Calculated properties

r2SCAN+rVV10 predicts that GaAl$_{5}$Sb$_{2}$As$_{4}$ (P-4m2, #115) has a total magnetic moment of 0.00 μB per formula unit.